Ca₃SnS₄ in No. 123 was studied in rev-vdW-DF2, where its volume equals 23.3 A^3/atom.
wurtz-stannite Cu₂HgSiS₄(010) on top of trigonal ZrS₂(0001) was studied in r2SCAN+rVV10 with HSE06 band edges, where its VBO (Cu₂HgSiS₄ relative to ZrS₂) equals 0.722 eV and its CBO (Cu₂HgSiS₄ relative to ZrS₂) equals 0.692 eV.
Within DFT (r2SCAN), cryolite-type sodium hexafluorogallate is found to have a B/G ratio of 1.90, a longitudinal wave speed c_L of 5.19 km s⁻¹, a shear-wave speed c_s of 2.88 km s⁻¹, a mean sound speed of 3.21 km s⁻¹, a T_D of 417 K and a κ_L,min of 1.2 W m-1 K-1.
Within DFT (r2SCAN), FePt₃Cu₂ in No. 65 is found to have a net magnetic moment μ of 0.00 Bohr magnetons per atom.
orthorhombic Bi₂SiO₅(100) on top of cubic ZnS(100) was studied in r2SCAN+rVV10 with HSE06 band edges, where its VBO (Bi₂SiO₅ relative to ZnS) equals -1.56 eV.
CB electrons in rock-salt lutetium bismuthide in No. 225 was studied in r2SCAN with spin–orbit coupling (remark: The undoped crystal's own electrons and holes change the coefficient by 10 μV/K or more up to 10²¹ per cm³ at 300 K, up to 10²¹ at 600 K and up to 10²¹ at 900 K, and the second set's often at heavier doping and lower temperature too. Those values hang on the overlap, and on giving electrons and holes the same relaxation time. r2SCAN can close a real gap. HSE06 gives these bands no gap), where its thermoelectric power at 600 K and a carrier density of 1e+18 cm⁻³ equals -12 uV/K, its thermoelectric power at 600 K and a carrier density of 1e+19 cm⁻³ equals -13 uV/K, its thermoelectric power at 600 K and a carrier density of 1e+20 cm⁻³ equals -13 uV/K and its thermoelectric power at 600 K and a carrier density of 1e+21 cm⁻³ equals -17 uV/K.
Ni₃Hg₂S₂ in No. 166 was studied in DFT (r2SCAN), where its net magnetic moment μ equals 0.00 Bohr magnetons per atom.
A statistically disordered mixed crystal of Bi₄Te₂.₂₅Se₀.₇₅ in No. 166 was studied in r2SCAN+rVV10, where its volume equals 33.9 A^3/atom.
K3PaNp2O9 in P-3m1 was studied in DFT (r2SCAN), where its electron effective mass equals 16.00 m0.
LiCd₂GaTe₄ in No. 121 was studied in SevenNet-0 (machine-learned potential), where its Hill-averaged shear modulus G_H equals 10.24 GPa, its E_Hill equals 27.35 GPa, its stiffness matrix element C11 equals 36.18 GPa, its stiffness matrix element C12 equals 22.39 GPa, its stiffness matrix element C13 equals 24.01 GPa and its stiffness matrix element C33 equals 37.33 GPa.
TiTa₂Ir₃ in No. 65 was studied in DFT (r2SCAN), where its average Bader charge of Ti equals 1.52 e, its average Bader charge of Ta equals 1.34 e and its average Bader charge of Ir equals -1.40 e.
Na₂SnH₂F₈ in No. 12 was studied in DFT (r2SCAN), where its energy above the hull (EAH) equals 0.0 meV atom⁻¹, its cohesion energy equals 3.87 eV/atom, its D_calc equals 3.48 g/cm³ and its formation enthalpy with spin-orbit coupling equals -2.549 eV/atom.